First-principles data

## TeSeO (P2_1/m)
r2SCAN+rVV10 results
hole mass 17° off the bc-plane normal: 0.66 m0
mh* (∥ b): 0.81 m0
effective hole mass along a direction tilted 17° from the c axis: 1.1 m0

## Ba2ScPuS6 (P21/c)
r2SCAN+rVV10 results
hole mass 4° off the bc-plane normal: 3.2 m0
effective hole mass along a direction tilted 4° from the c axis: 3.5 m0
mh* (∥ b): 3.6 m0

## indium fluoride InF (Pbcm)
r2SCAN+rVV10 results
effective hole mass along the crystallographic c axis: 0.16 m0
mh* (∥ b): 0.78 m0
a-axis hole mass mh,a: 1.3 m0

## potassium lithium cerium oxide K2Li2CeO4 (C2/m)
r2SCAN results
hole mass 2° off the bc-plane normal: 3.5 m0
mh* (∥ b): 3.6 m0
effective hole mass along a direction tilted 2° from the c axis: 8.9 m0

## VO2F (P3_1)
r2SCAN results
ab-plane hole mass: 4.0 m0
effective hole mass along the crystallographic c axis: 24 m0

## lithium copper palladium oxide LiCuPdO4 (Imma)
r2SCAN results
a-axis hole mass mh,a: 0.75 m0
effective hole mass along the crystallographic c axis: 14 m0
mh* (∥ b): 22 m0

## TiAs2O7 (P21/c)
r2SCAN results
effective hole mass along a direction tilted 15° from the normal to the a–b plane: 13 m0
hole mass 15° off the a-axis: 33 m0
mh* (∥ b): 38 m0

## rhombohedral Ca3SiO5
r2SCAN results
ab-plane hole mass: 5.4 m0

## Li2Hf(BO3)2 (P-3)
r2SCAN+rVV10 results
ab-plane hole mass: 2.3 m0

## Fe4Te3Se (P1)
r2SCAN+rVV10 results
hole mass 25° off the bc-plane normal: 3.0 m0
effective mass of holes at an angle of 7° to [101]: 6.4 m0
mh* (7° from b*): 48 m0

## Sr5Cr3O12Cl (P63)
r2SCAN+U results
ab-plane hole mass: 38 m0

## lithium plutonium bromide Li2PuBr6 (P-31m)
r2SCAN+rVV10 results
ab-plane hole mass: 1.8 m0
effective hole mass along the crystallographic c axis: 3.7 m0

## gallium sulfide GaS (Pnnm)
r2SCAN results
a-axis hole mass mh,a: 0.50 m0
mh* (∥ b): 0.68 m0
effective hole mass along the crystallographic c axis: 1.8 m0

## barium promethium silver telluride BaPmAgTe3 (Cmcm)
r2SCAN+rVV10 results
a-axis hole mass mh,a: 0.35 m0
effective hole mass along the crystallographic c axis: 0.52 m0
mh* (∥ b): 0.76 m0

## cesium praseodymium terbium telluride Cs3Pr2TbTe6 (C2/m)
r2SCAN+rVV10 results
a-axis hole mass mh,a: 0.40 m0
mh* (∥ b): 0.40 m0
effective mass of holes along c*: 2.5 m0

## C15H18O2 (P-1)
r2SCAN+rVV10 results
hole mass 8° off the a-axis: 2.1 m0
effective mass of holes at an angle of 9° to [111]: 8.7 m0

## ordered CsGdSe0.5S1.5 (P3m1)
r2SCAN+rVV10 results
ab-plane hole mass: 0.75 m0

## NiTeO4 (Imma)
r2SCAN+U results
a-axis hole mass mh,a: 1.1 m0

## gadolinium tungsten oxide Gd2W2O9 (Pbcn)
r2SCAN results
mh* (∥ b): 1.1 m0
effective hole mass along the crystallographic c axis: 5.4 m0

## strontium tantalum oxide Sr2Ta2O7 (C2/m)
r2SCAN results
effective mass of holes at an angle of 9° to [10−1]: 1.6 m0
effective mass of holes in the [101] direction: 2.4 m0
mh* (∥ b): 5.1 m0

## rubidium sodium sulfide RbNaS (P4/nmm)
r2SCAN+rVV10 results
ab-plane hole mass: 1.7 m0
effective hole mass along the crystallographic c axis: 6.9 m0

## CsRbGeSeS2 (C2/m)
r2SCAN+rVV10 results
mh* (∥ b): 0.86 m0
effective hole mass along a direction tilted 10° from the normal to the a–b plane: 2.5 m0
hole mass 10° off the a-axis: 4.8 m0

## AgPbH2Cl8 (P-1)
r2SCAN+rVV10 results
effective mass of holes at an angle of 3° to [110]: 3.9 m0
effective hole mass along a direction tilted 22° from the c axis: 18 m0
effective mass of holes at an angle of 18° to [1−11]: 29 m0

## ordered Cs0.5RbK0.5TeO3 (P321)
r2SCAN results
ab-plane hole mass: 6.0 m0
effective hole mass along the crystallographic c axis: 40 m0